Crystal & Space group & Theory & Remark & Result \\
\hline
ZrW2Cr2MoN6 & P312 & MS-PBEl & - & volume of the conventional unit cell (12 atoms) 118.6 Å³; volume per atom 9.884 Å³ \\
alpha-ThSi2-type LaSi2 & I41/amd & BEEF-vdW & - & cell volume 260.0 Å³; number of formula units Z 4 \\
YCo5 & P6/mmm & PBEsol & - & conventional cell volume (6 atoms) 78.57 Å³ \\
Zr₂MoWFe₈ intermetallic & P3m1, No. 156 & PBEsol & doubtful & cell volume V (12 atoms) 150.7 Å³ \\
SnCdO2 & I4mm & MACE-MPA-0 (machine-learned potential) & - & volume of the unit cell (8 atoms) 150.4 Å³ \\
calcium oxide CaO & P6₃/mmc, No. 194 & HSE06 & - & volume of the unit cell (16 atoms) 221.6 Å³ \\
Ti4GeSi7 & I212121 & r2SCAN & - & cell volume (48 atoms) 681.1 Å³; volume per atom 14.19 Å³ \\
barium calcium hydride Ba₂CaH₆ & Fm3̄m, No. 225 & PBEsol & - & cell volume V (36 atoms) 578.5 Å³ \\
Cd₆SeS₅ & P6̄2m, No. 189 & r2SCAN & - & cell volume V 252.4 Å³; number of atoms in the cell 12 \\
TaW intermetallic & Cmmm, No. 65 & PBE & - & unit-cell volume 68.06 Å³; number of formula units Z 2 \\
Sc2RuPd & Fm-3m & r2SCAN & - & cell volume V 271.7 Å³; number of atoms in the cell 16; volume per atom 16.98 Å³ \\
lithium zirconium molybdenum oxide Li₂ZrMoO₆ & R3, No. 146 & PET-OMAD-S (machine-learned potential) & - & unit-cell volume (hexagonal axes) 319.0 Å³; number of atoms in the cell 30 \\